DFT results

DFT-PBEsol gives the point defect Ni_{Ru} in tetragonal intermetallic V₂MoRu [P4/mmm, no. 123] (1 in 8) an electronic density of states near the Fermi level (within about 0.4 eV) of 0.735 states/eV per atom.

r2SCAN+D4 gives the point defect V_{Se}× in rhombohedral Bi₄SeS₂ [R3̄m, no. 166] (28-atom cell) an electronic density of states near the Fermi level (within about 0.4 eV) of 0.254 states/eV per atom.

DFT-PBEsol gives triclinic Ga₆N₂PAs₃ [P1, no. 1] an electronic density of states near the Fermi level (within about 0.4 eV) of 0.078 states/eV per atom.

HSEsol gives monoclinic intermetallic RhCo₃Ni₂ [Pm, no. 6] an electronic density of states near the Fermi level (within about 0.4 eV) of 0.372 states/eV per atom, a spin polarization near the Fermi level of -44.40 % and a highest spin magnetic moment among all atomic sites of 2.194 μ_B.

DFT (r2SCAN) gives tetragonal intermetallic TiAgZn₂ [P4/mmm, no. 123] an electronic density of states near the Fermi level (within about 0.4 eV) of 0.686 states/eV per atom.

hybrid DFT (HSE06) gives the point defect Ag_{Ir} in hexagonal intermetallic Ti₂IrAl₃ [P6₃/mmc, no. 194] (1 in 6) an electronic density of states near the Fermi level (within about 0.4 eV) of 0.338 states/eV per atom, a spin polarization near the Fermi level of 19.79 % and a highest spin magnetic moment among all atomic sites of 1.178 μ_B.

HSEsol+SOC predicts that triclinic Nb₄Se₃S₃ [P1̄, no. 2] (2 + 2 superlattice) (remark: doubtful: the cells may differ in a second way, such as a distortion that only some of them made, so their differences needn't come from the stated change) has an electronic density of states near the Fermi level (within about 0.4 eV) of 0.301 states/eV per atom.

optPBE-vdW predicts that the point defect V_{Mo}× in hexagonal intermetallic MoPt₃Ni₃ [P6₃/m, no. 176] (28-atom cell) has an electronic density of states near the Fermi level (within about 0.4 eV) of 1.305 states/eV per atom.

DFT-PBEsol gives the point defect Arᵢ× in rhombohedral AgSn₂TeSe₃ [R3̄m, no. 166] (28-atom cell) (remark: doubtful: a reported test of magnetic order or of stability may not show what is said of it) an electronic density of states near the Fermi level (within about 0.4 eV) of 0.289 states/eV per atom.

DFT (LDA) gives rock-salt TaC [Fm-3m] an electronic density of states near the Fermi level (within about 0.4 eV) of 0.308 states/eV per atom.

hybrid DFT (HSE06) gives monoclinic intermetallic YIr₃ [C2/m, no. 12] an electronic density of states near the Fermi level (within about 0.4 eV) of 0.627 states/eV per atom.

DFT (LDA) predicts that triclinic Hf₃Zr₄CN₆ [P1, no. 1] has an electronic density of states near the Fermi level (within about 0.4 eV) of 0.298 states/eV per atom.

SOGGA11 predicts that monoclinic intermetallic Mg₄Pd₆SnPb [C2/m, no. 12] has an electronic density of states near the Fermi level (within about 0.4 eV) of 0.369 states/eV per atom.

DFT (r2SCAN) gives orthorhombic ScCoBC [Pmc2₁, no. 26] an electronic density of states near the Fermi level (within about 0.4 eV) of 0.561 states/eV per atom and a total-energy difference E − E(ordered Pmm2) of -45.82 meV per atom.

hybrid DFT (HSE06) predicts that orthorhombic intermetallic V₅W₃ [Cmmm, no. 65] has an electronic density of states near the Fermi level (within about 0.4 eV) of 0.841 states/eV per atom, a G_VRH of 66.40 GPa, a Young's modulus (Voigt–Reuss–Hill average) of 183.0 GPa, a VRH Poisson's ratio of 0.378, an isotropic aggregate VP of 5.341 km/s and a polycrystalline transverse sound velocity of 2.366 km/s.

v2-sregTM gives orthorhombic tantalum iridium phosphide (TaIrP) [Pnma, no. 62] an electronic density of states near the Fermi level (within about 0.4 eV) of 0.642 states/eV per atom.